First-principles data

| compound | symmetry | case | functional | remark | result |
|---|---|---|---|---|---|
| Ag2AlBS4 | I-4, No. 82 | S vacancy defect, growth conditions giving the lowest defect formation energy | r2SCAN with HSE06 band edges | further charges may be stable | E_form at the VBM (q = +2) 0.42 eV; E_form at the VBM (q = +1) 1.58 eV; E_form at the VBM (q = 0) 2.15 eV; E_form at the VBM (q = -1) 4.63 eV |
| InAsS3 | Cmc21, No. 36 | Se dopant on an As site, growth conditions giving the lowest defect formation energy | r2SCAN+rVV10 with HSE06 band edges | further charges may be stable | E_form at the VBM (q = +1) 0.28 eV; E_form at the VBM (q = 0) 0.98 eV; E_form at the VBM (q = -1) 1.60 eV |
| MgZn7O8 | P3m1, No. 156 | H interstitial, growth conditions giving the lowest defect formation energy | r2SCAN with HSE06 band edges | - | E_form at the VBM (q = +1) -0.90 eV; E_form at the VBM (q = 0) 1.87 eV |
| AgMoO2(PO4) | P21/c, No. 14 | Sr dopant on an Ag site, Wyck. 4e, frac. coords 0.08 0.21 0.13, defect's lowest-energy growth limit | r2SCAN with HSE06 band edges | further charges may be stable | E_form at the VBM (q = +1) -1.79 eV; E_form at the VBM (q = 0) 0.64 eV |
| Zn2VN3 | Cmc21, No. 36 | Zn on the N site, Wyckoff position 4a at (0, 0.35, 0.85), chemical potentials set by the host's decomposition phases | r2SCAN with HSE06 band edges | further charges may be stable | E_form at the VBM (q = +3) -0.48 eV; E_form at the VBM (q = +2) 0.42 eV; E_form at the VBM (q = +1) 2.10 eV |
| K2Ge(IO3)6 | R-3, No. 148 | O self-interstitial, in equilibrium with the competing phases the host would decompose into | r2SCAN with HSE06 band edges | - | E_form at the VBM (q = 0) 1.98 eV; E_form at the VBM (q = -1) 4.20 eV; E_form at the VBM (q = -2) 6.58 eV |
| Cu2GaAlSe4 | I-42m, No. 121 | Ga vacancy defect, growth conditions giving the lowest defect formation energy | r2SCAN with HSE06 band edges | - | E_form at the VBM (q = -3) 3.75 eV |
| V2O3(SeO4)2 | C2/c, No. 15 | Cl dopant on an O site, Wyckoff position 8f (0.15, 0.12, 0.91), chemical potentials set by the host's decomposition products | r2SCAN with HSE06 band edges | - | E_form at the VBM (q = +1) -0.11 eV; E_form at the VBM (q = 0) 2.37 eV; E_form at the VBM (q = -1) 5.42 eV |
| cubic BN | - | Be dopant on a B site, growth conditions giving the lowest defect formation energy | r2SCAN with HSE06 band edges | further charges may be stable | E_form at the VBM (q = 0) 2.53 eV; E_form at the VBM (q = -1) 3.15 eV |
| Rh2O3(II)-type Ga2O3 | - | S dopant on an O site, Wyckoff position 8d at (0.15, 0.39, 0.4), chemical potential limit that minimizes the defect formation energy | r2SCAN with HSE06 band edges | further charges may be stable | E_form at the VBM (q = +4) -3.92 eV; E_form at the VBM (q = 0) 2.66 eV |
| cristobalite-type GeO2 | P41212, No. 92 | O self-interstitial, growth conditions giving the lowest defect formation energy | r2SCAN with HSE06 band edges | - | E_form at the VBM (q = +2) 0.55 eV; E_form at the VBM (q = +1) 1.35 eV; E_form at the VBM (q = 0) 2.96 eV; E_form at the VBM (q = -1) 6.54 eV; E_form at the VBM (q = -2) 10.20 eV |
| Bi3O2S3 | I4/mmm, No. 139 | N dopant on an O site, growth conditions giving the lowest defect formation energy | r2SCAN+rVV10 with HSE06 band edges | further charges may be stable | E_form at the VBM (q = -1) 3.18 eV |
| IrP3O9 | P-1, No. 2 | O vacancy defect, 2i, frac. coords. 0.33 0.88 0.07, growth conditions minimizing the defect's E_form | r2SCAN with HSE06 band edges | further charges may be stable | E_form at the VBM (q = 0) 1.05 eV; E_form at the VBM (q = -1) 4.16 eV; E_form at the VBM (q = -2) 8.41 eV |
| RbBaScSi3O9 | P21/c, No. 14 | Sr dopant on a Rb site, growth conditions giving the lowest defect formation energy | r2SCAN with HSE06 band edges | further charges may be stable | E_form at the VBM (q = +1) -3.44 eV; E_form at the VBM (q = 0) 1.89 eV; E_form at the VBM (q = -1) 9.11 eV |
| MgHgTe2 | I-42d, No. 122 | Te vacancy defect, growth conditions giving the lowest defect formation energy | r2SCAN+rVV10 with HSE06 band edges | - | E_form at the VBM (q = +2) 0.45 eV; E_form at the VBM (q = 0) 1.79 eV |
| Ag3NbS4 | P-43m, No. 215 | Cl dopant on a S site, growth conditions giving the lowest defect formation energy | r2SCAN+rVV10 with HSE06 band edges | - | E_form at the VBM (q = +1) 0.42 eV; E_form at the VBM (q = 0) 1.80 eV; E_form at the VBM (q = -1) 3.41 eV |